## Mg₂AgGa₂Al₂ intermetallic [C2/m]
r2SCAN results
unscreened plasma energy of free electrons: 6.90 eV
least unscreened plasma energy over polarisations: 6.09 eV
lowest plasmon: 13.08 eV
plasmonic quality −ε1/ε2 at 633 nm: 0.64
sunlight absorbed by an opaque piece: 25 %
daylight through a 10 nm film: 15 %